First-principles data

PbGeCO6 (P2) / PBE / unit cell volume (Z = 1) 129.0 Å³
GeSi11 (P1) / RPBE / unit cell volume (12 atoms) 252.5 Å³